Computed values

- Ti6Al7 (space group R-3m): DFT (r2SCAN) convex hull distance ΔE_hull 42 meV atom⁻¹, cohesive energy 4.50 eV/atom, DOS at EF 0.52 per eV per atom, unrenormalized Sommerfeld coefficient γ0 15.9 mJ/(mol K²), volumetric mass density 3.79 g cm⁻³